film of InGaO3 (0001) on MgAl2C2 (0001); r²SCAN+rVV10; work of separation: 1.48 J/m²; shortest distance across: 1.84 Å; interface dipole: -0.14 eV